Calculated properties

Calculations on hafnium diarsenide (HfAs2) (P4/nmm) with r2SCAN meta-GGA yield a lowest optical phonon frequency at Γ (imaginary shown as negative) of 61.40 1/cm.
Calculations on Bi2NiMnO6 (R3) with HSE06 hybrid DFT yield a maximum magnitude of the atomic-sphere moment μ(Mn) of 2.73 μ_B and a maximum magnitude of the atomic-sphere moment μ(Ni) of 1.68 μ_B.
Calculations on a Pb substitutional on Bi (Pb_{Bi}) in smirnite (Bi2O2(TeO3)) (4c position, (x, y, z) = (0.38, 0.25, 0.48), growth chemical potentials minimizing the defect's E_form) with r²SCAN+rVV10 with HSE06 band edges (remark: further charges may be stable) yield a formation energy E_f of the defect with charge -1 for a Fermi level at the top of the valence band of 2.20 eV.
With SOGGA, we obtain for barium titanium oxide (BaTiO3) (R-3) a calculated band gap of 3.54 eV. Measurements on BaTiO3 (perovskite, P4mm) find a band gap of 3.22 eV.
Calculations on SrLaFeRuO6 (Pc) with r²SCAN+U yield a C44 of 81.3 GPa, a C55 of 73.4 GPa, a C66 of 83.0 GPa, a C15 of -13.2 GPa, a C25 of 2.4 GPa and a C35 of 5.2 GPa.
Calculations on ordered Sc0.8Al0.2N (Pmn21) with r2SCAN meta-GGA yield a calculated band gap of 0.37 eV.
With r2SCAN meta-GGA, we obtain for RhInGa (Pnma) a spectral reflectance R(λ) at 450 nm of 48 %, a spectral reflectance R(λ) at 550 nm of 48 %, a spectral reflectance R(λ) at 633 nm of 49 % and a spectral reflectance R(λ) at 650 nm of 49 %.
Calculations on a neutral vacancy on the Ga sublattice (V_{Ga}) in TmCoGa5 (P4/mmm) (1c site (0.5, 0.5, 0), under Ga-rich conditions) with r2SCAN meta-GGA yield an unrelaxed E_form of 1.20 eV and a change in the non-4f part of the net moment of 0.0 μ_B.
Calculations on EuAl2Si2 (P-3m1) with r2SCAN meta-GGA yield an interband imaginary permittivity ε″ at 3 eV of 22 and an interband imaginary permittivity ε″ at 5 eV of 12.
With r2SCAN meta-GGA, we obtain for cubic Laves phase yttrium dialuminide a ΔEf of -0.58 eV atom⁻¹. In the lab, it shows a formation enthalpy of -151 kJ/mol (298 K).
Calculations on Mn2NiCu2Al (C2/m) with r2SCAN meta-GGA yield a cell volume per atom of 13.0 Å3/atom.
With r2SCAN meta-GGA, we obtain for MnFe2Pb3 (Cmmm) a magnetic moment of 1.60 μB/atom.